First-principles data

Compound, Space group, System, Theory, Result
BiCaIMg, R-3m, -, r²SCAN+D3(BJ), lowest optical phonon frequency at Γ (imaginary shown as negative) 34.04 cm^-1
CNb2Si, Imm2, -, DFT (PBEsol), lowest optical phonon frequency at Γ (imaginary shown as negative) 183.6 cm^-1
SnSi3, P3m1, -, r2SCAN meta-GGA, lowest optical phonon frequency at Γ (imaginary shown as negative) 41.97 cm^-1
CsAcSSe, R3m, -, r2SCAN meta-GGA, "lowest optical phonon frequency at Γ (imaginary shown as negative) 45.02 cm^-1; average ε∞ 4.296; n_avg (long-wavelength limit, mean over directions) 2.073; signed birefringence (nε − nω) -0.131"
AuLaSn, P63mc, -1% biaxial strain in the (0001) plane, DFT (PBEsol), lowest optical phonon frequency at Γ (imaginary shown as negative) 55.87 cm^-1
ordered In0.5Al0.5P0.5As0.5, P3m1, at 3 GPa, DFT (PBEsol), "lowest optical phonon frequency at Γ (imaginary shown as negative) 51.97 cm^-1; κl,avg (300 K) 26.24 W/mK; lattice thermal conductivity κ⊥ (normal to c) at 300 K 27.15 W/mK; c-axis lattice thermal conductivity at 300 K 24.43 W/mK; isotropic average of the lattice thermal conductivity tensor at 300 K in the absence of isotopic disorder 26.31 W/mK"
CaN2Ti, I-42d, -, r2SCAN meta-GGA, "lowest optical phonon frequency at Γ (imaginary shown as negative) 157.2 cm^-1; average ε∞ 6.354; n_avg (long-wavelength limit, mean over directions) 2.521; signed birefringence (nε − nω) -0.052"
S2Se4Zr3, P-3m1, "+2% biaxial strain in the (0001) plane, other dimensions held", rVV10, lowest optical phonon frequency at Γ (imaginary shown as negative) 18.78 cm^-1
InGa4P5, I-4, -, r2SCAN meta-GGA, "lowest optical phonon frequency at Γ (imaginary shown as negative) 101.3 cm^-1; κl,avg (300 K) 48.71 W/mK; lattice thermal conductivity κ⊥ (normal to c) at 300 K 48.88 W/mK; c-axis lattice thermal conductivity at 300 K 48.37 W/mK; isotropic average of the lattice thermal conductivity tensor at 300 K in the absence of isotopic disorder 50.77 W/mK"
Ag2In2SSe4Zn, Cm, -, r2SCAN meta-GGA, lowest optical phonon frequency at Γ (imaginary shown as negative) 24.82 cm^-1
MgCdZnTe3, R3m, -, r2SCAN meta-GGA, lowest optical phonon frequency at Γ (imaginary shown as negative) 29.70 cm^-1
Pt2Mo-type Ni2V, -, +3% uniaxial strain along [001], HSE06 hybrid DFT, lowest optical phonon frequency at Γ (imaginary shown as negative) 187.3 cm^-1